First-principles data

| Crystal | Space group | Method | Result |
|---|---|---|---|
| LaPtZn | P-6m2, #187 | PBEsol | elastic constant C13 64.17 GPa; elastic constant C33 95.94 GPa; elastic constant C44 23.33 GPa; Drude plasma energy (mean over directions) 4.621 eV; Drude plasma energy (in the basal plane) 4.851 eV; Drude plasma energy (along c) 4.123 eV |
| ZrInAl2 | I-4m2, #119 | PBEsol | elastic constant C13 48.30 GPa; elastic constant C33 192.6 GPa; elastic constant C44 80.29 GPa; Drude plasma energy (mean over directions) 4.560 eV; Drude plasma energy (in the basal plane) 4.702 eV; Drude plasma energy (along c) 4.261 eV |
| LaRhH6 | R-3m, #166 | r²SCAN | elastic constant C13 38.85 GPa; elastic constant C33 110.8 GPa; elastic constant C44 39.23 GPa; Poisson's ratio (Hill average) 0.237; longitudinal speed of sound in a polycrystal 4.844 km/s; transverse speed of sound in a polycrystal 2.844 km/s |
| Ag2CuPS4 | I-4 | PBEsol | elastic constant C13 65.83 GPa; elastic constant C33 84.96 GPa; elastic constant C44 11.40 GPa; Poisson's ratio (Hill average) 0.410; longitudinal speed of sound in a polycrystal 4.495 km/s; transverse speed of sound in a polycrystal 1.757 km/s |
| NaAgC2 | P4/mmm, #123 | optB86b-vdW | elastic constant C13 3.66 GPa; elastic constant C33 374.9 GPa; elastic constant C44 3.02 GPa; Poisson's ratio (Hill average) 0.294 |
| Co2Pd3 | R-3m, #166 | PBEsol | elastic constant C13 134.8 GPa; elastic constant C33 361.9 GPa; elastic constant C44 66.31 GPa; largest spin moment on one atom 1.874 μB; Poisson's ratio (Hill average) 0.326; longitudinal speed of sound in a polycrystal 5.416 km/s |
| Ga3ScO6 | R-3, #148 | PBEsol | elastic constant C13 149.0 GPa; elastic constant C33 218.7 GPa; elastic constant C44 82.22 GPa; Poisson's ratio (Hill average) 0.369; longitudinal speed of sound in a polycrystal 6.811 km/s; transverse speed of sound in a polycrystal 3.102 km/s |
| Ag3NbS3Se | R3m, #160 | r²SCAN | elastic constant C13 19.21 GPa; elastic constant C33 31.81 GPa; elastic constant C44 16.77 GPa; Poisson's ratio (Hill average) 0.297; longitudinal speed of sound in a polycrystal 3.002 km/s; transverse speed of sound in a polycrystal 1.614 km/s |
| CsKTe | P4/nmm, #129 | PBEsol | elastic constant C13 10.76 GPa; elastic constant C33 23.00 GPa; elastic constant C44 5.42 GPa; Poisson's ratio (Hill average) 0.304; longitudinal speed of sound in a polycrystal 2.425 km/s; transverse speed of sound in a polycrystal 1.286 km/s |
| In2Se5 | I4/m | PBEsol | elastic constant C13 11.37 GPa; elastic constant C33 78.38 GPa; elastic constant C44 10.67 GPa; Poisson's ratio (Hill average) 0.216; longitudinal speed of sound in a polycrystal 2.864 km/s; transverse speed of sound in a polycrystal 1.724 km/s |
| FeCo2Ni9 | P4/mmm, #123 | LDA | elastic constant C13 206.6 GPa; elastic constant C33 347.4 GPa; elastic constant C44 160.7 GPa; largest spin moment on one atom 2.683 μB; magnetocrystalline anisotropy (positive for an easy axis) -0.020 meV/atom; magnetocrystalline anisotropy per volume (positive for an easy axis) -0.322 MJ/m³ |
| InAlB2P4 | I-42m | PBEsol | elastic constant C13 72.26 GPa; elastic constant C33 221.1 GPa; elastic constant C44 78.78 GPa; Poisson's ratio (Hill average) 0.247; Vickers hardness (empirical estimate) 9.894 GPa; longitudinal speed of sound in a polycrystal 7.364 km/s |
| CsMg4SbAs2 | P4/mmm, #123 | LDA | elastic constant C13 15.58 GPa; elastic constant C33 46.41 GPa; elastic constant C44 14.98 GPa; Poisson's ratio (Hill average) 0.235; longitudinal speed of sound in a polycrystal 3.958 km/s; transverse speed of sound in a polycrystal 2.329 km/s |
| stannite Cu2CdGeS4 | - | PBEsol | elastic constant C13 67.11 GPa; elastic constant C33 99.49 GPa; elastic constant C44 40.06 GPa; Poisson's ratio (Hill average) 0.336; longitudinal speed of sound in a polycrystal 5.038 km/s; transverse speed of sound in a polycrystal 2.503 km/s |
| RbNaCdTe2 | I-4m2, #119 | PBEsol | elastic constant C13 10.08 GPa; elastic constant C33 30.19 GPa; elastic constant C44 4.98 GPa; Poisson's ratio (Hill average) 0.303; longitudinal speed of sound in a polycrystal 2.517 km/s; transverse speed of sound in a polycrystal 1.337 km/s |
| Fe2AlSi | P4/mmm | PBEsol | elastic constant C13 150.7 GPa; elastic constant C33 364.1 GPa; elastic constant C44 158.6 GPa; Poisson's ratio (Hill average) 0.249; longitudinal speed of sound in a polycrystal 7.967 km/s; transverse speed of sound in a polycrystal 4.605 km/s |
| Pt3Ni2Cu | P4/mmm, #123 | PBEsol | elastic constant C13 200.9 GPa; elastic constant C33 291.3 GPa; elastic constant C44 123.1 GPa; largest spin moment on one atom 0.694 μB; Poisson's ratio (Hill average) 0.329; longitudinal speed of sound in a polycrystal 4.749 km/s |
| CuAu-ordered CuInS2 | P-4m2 | r²SCAN | elastic constant C13 62.17 GPa; elastic constant C33 92.92 GPa; elastic constant C44 37.26 GPa; Poisson's ratio (Hill average) 0.336; longitudinal speed of sound in a polycrystal 4.832 km/s; transverse speed of sound in a polycrystal 2.403 km/s |
| TaIn3 | I4/mmm, #139 | PBEsol | elastic constant C13 61.69 GPa; elastic constant C33 184.6 GPa; elastic constant C44 48.86 GPa; Poisson's ratio (Hill average) 0.289; longitudinal speed of sound in a polycrystal 4.043 km/s; transverse speed of sound in a polycrystal 2.204 km/s |
| Fe2Co5Ni | I4/mmm, #139 | r²SCAN | elastic constant C13 174.6 GPa; elastic constant C33 246.8 GPa; elastic constant C44 142.9 GPa; largest spin moment on one atom 2.956 μB; orbital moment of the most magnetic element 0.051 μB; Poisson's ratio (Hill average) 0.320 |
| Ti2GaC | R3m | PBEsol | elastic constant C13 66.74 GPa; elastic constant C33 284.0 GPa; elastic constant C44 100.1 GPa; Poisson's ratio (Hill average) 0.200; longitudinal speed of sound in a polycrystal 7.340 km/s; transverse speed of sound in a polycrystal 4.493 km/s |
| CoBi | P6_3/mmc, #194 | LDA | elastic constant C13 101.1 GPa; elastic constant C33 222.0 GPa; elastic constant C44 89.54 GPa; Poisson's ratio (Hill average) 0.290; longitudinal speed of sound in a polycrystal 4.207 km/s; transverse speed of sound in a polycrystal 2.288 km/s |
| Na2La2SSe3 | P3m1, #156 | PBEsol | elastic constant C13 19.21 GPa; elastic constant C33 58.37 GPa; elastic constant C44 7.34 GPa; Poisson's ratio (Hill average) 0.318; longitudinal speed of sound in a polycrystal 3.608 km/s; transverse speed of sound in a polycrystal 1.865 km/s |
| Sc3Ga2N5 | I-4m2, #119 | r²SCAN | elastic constant C13 136.2 GPa; elastic constant C33 220.6 GPa; elastic constant C44 75.11 GPa; Poisson's ratio (Hill average) 0.336; longitudinal speed of sound in a polycrystal 7.506 km/s; transverse speed of sound in a polycrystal 3.729 km/s |